Calculated properties

Al1 Cs1 O2 (Fd-3m), free carriers (electrons) by r2SCAN + SOC => Seebeck coefficient at 900 K (doping 1e+18 per cm³) -619 μV/K, Seebeck coefficient at 900 K (doping 1e+19 per cm³) -426 μV/K, Seebeck coefficient at 900 K (doping 1e+20 per cm³) -269 μV/K, Seebeck coefficient at 900 K (doping 1e+21 per cm³) -173 μV/K
Rh2O3(II)-type In2O3, substitutional vanadium impurity at the In site by r2SCAN with HSE06 band edges (remark: further charges may be stable) => zero phonon line (hole capture at charge +1) 1.83 eV, relaxation energy (hole capture at charge +1) 0.68 eV, mean phonon energy (hole capture at charge +1) 64 meV, lower bound on the Huang Rhys factor (hole capture at charge +1) 10.6, emission peak if radiative (hole capture at charge +1) 1.14 eV
Hg4I (C2/m) by r2SCAN+rVV10 => states at Fermi level with spin-orbit coupling 0.23 per eV per atom
F1 N1 Sr2 (Fd-3m), substitutional C impurity at the N site by HSE06 => transition level above valence band (+1/0) 1.03 eV, transition level below conduction band (+1/0) 1.42 eV, transition level above valence band (0/-1) 1.93 eV, transition level below conduction band (0/-1) 0.52 eV
Au1 K1 Se2 (P4/mbm) by r2SCAN + SOC (remark: The undoped crystal's own electrons and holes change the coefficient by 10 μV/K or more up to 10¹⁹ per cm³ at 900 K, and the second set's often at heavier doping and lower temperature too. Those values, of which some even have their sign reversed, hang on the gap, and on giving electrons and holes the same relaxation time. r2SCAN usually makes a gap too narrow. HSE06 gives these bands a gap of 1.60 eV) => undoped conductivity over relaxation time (a, 600 K) 0.00076 ×10¹⁸ per Ω m s, undoped conductivity over relaxation time (a, 900 K) 0.029 ×10¹⁸ per Ω m s, undoped conductivity over relaxation time (c, 600 K) 0.0028 ×10¹⁸ per Ω m s, undoped conductivity over relaxation time (c, 900 K) 0.12 ×10¹⁸ per Ω m s
brownmillerite Ca2Cr2O5, temp. 600 K by r2SCAN+U => lattice thermal conductivity 2.2 W/(m K), isotopically pure lattice thermal conductivity 2.2 W/(m K), lattice thermal conductivity in 100 nm grains 2.1 W/(m K), lattice thermal diffusivity 0.71 mm²/s, isochoric heat capacity 3.16 MJ/(m³ K), heat capacity weighted anharmonic linewidth percent of frequency 7.3
Bi1 Pd1 S1 (P2_13) by r2SCAN => electrons per atom (filled shells, Bi 6s) 1.8, band centre from the Fermi level (filled shells, Bi 6s) -10.96 eV, electrons per atom (filled shells, Bi 6p) 2.7, band centre from the Fermi level (filled shells, Bi 6p) -3.51 eV, electrons per atom (filled shells, Pd 4d) 9.1, band centre from the Fermi level (filled shells, Pd 4d) -3.22 eV
B2 S6 Sr3 (C2/c), S-on-B antisite defect by HSE06 => transition level above valence band (+1/-1) 1.27 eV, transition level below conduction band (+1/-1) 2.03 eV, transition level above valence band (-1/-3) 2.71 eV, transition level below conduction band (-1/-3) 0.59 eV